Computed values

YPSe2S2 in P-1 was studied in r²SCAN+rVV10 shifted to the HSE06 gap, where its zero-frequency electronic refractive index equals 2.43, its ε_∞ equals 5.92, its 589 nm refractive index equals 2.57, its long-wavelength Δn equals 0.165, its birefringence value (Δn) at λ = 589 nm equals 0.204 and its energy at which direct absorption first reaches 1 per micrometre equals 2.97 eV.